We ran r²SCAN on Tm15Co16Ni17 (F-43m) (remark: 4f moments left out) and found that its total spin moment is 21.20 μB/formula unit.
When CsTaCl6 (cesium hexachlorotantalate) (F-43m) is calculated with r²SCAN+rVV10, the magnetic moment is 0.00 μB per formula unit.
When YTaGe (P4/nmm) is calculated with r²SCAN, the net moment is 0.67 μB/formula unit.
We ran r²SCAN+rVV10 on Cs8CoAu8I16Br7 (P1) (remark: the magnetic order is undecided) and found that its magnetic moment is 2.0 μB/formula unit.
We ran r²SCAN on Sr5Ag2O8 (I4/mmm) and found that its magnetic moment is 0.00 μB per formula unit.
We ran r²SCAN on MnNi3Al2 (P-3m1) and found that its magnetic moment per formula unit is 0.00 μB.
When CaCuF5 (C2/c) is calculated with r²SCAN, the magnetic moment is 0.00 μB per formula unit.
We ran PBE+U on Mn9CrV2O16 (C2/m) (remark: another spin order may be lower) and found that its magnetic moment is 12.99 μB/formula unit.
We ran r²SCAN+rVV10 on Rb2CeAcTe4 (P2/m) and found that its total magnetization is 0.00 μB per formula unit.
We ran AM05 on FeRu (P4/nmm) (remark: another spin order may be lower) and found that its magnetic moment per formula unit is 2.12 μB.
When Ag3Sn6As (P-3m1) is calculated with r²SCAN, the total magnetic moment is 0.00 μB per formula unit.
When Mo8O15N (P1) is calculated with r²SCAN, the total spin moment is 0.00 μB per formula unit.
We ran r²SCAN on TiSn3O8 (Cmmm) and found that its total magnetic moment is 0.00 μB/formula unit.
We ran r²SCANh on Zn7Be24GeTe32 (Cm) and found that its total magnetization is 0.00 μB per formula unit.
When GdTiGe (I4/mmm) is calculated with r²SCAN, the magnetic moment is 9.02 μB/formula unit.
When Nb15Fe16Sb16 (P-42m) is calculated with r²SCAN (remark: the magnetic order is undecided), the total spin moment is 0.00 μB/formula unit.